First-principles data

## NiLaGe [#194]
PBEsol, harmonic, at constant volume results
constant-volume heat capacity at 298 K (PBEsol, harmonic approximation): 72.0 J/(mol K)

## PtS [#131], P = 2.5 GPa
DFT-PBEsol results
minimum optical phonon frequency ω_min at the Γ point (imaginary modes negative): 108.2 cm⁻¹
isotropically averaged linear thermal expansion coefficient (TEC) at 300 K: 2.750 10⁻⁶/K
CTE ∥ c at 300 K: 5.314 10⁻⁶/K
thermodynamic Grüneisen parameter γth at 300 K: 0.617
molar heat capacity at constant pressure and 300 K: 42.88 J/(mol K)
S(298.15 K): 55.62 J/(mol K)
lab value: PtS (P42/mmc) at ambient pressure: heat capacity 10.37 cal/(mol K) (298 K); PtS (cooperite, P42/mmc) at ambient pressure: standard entropy 13.16 cal/(mol K) (298.15 K)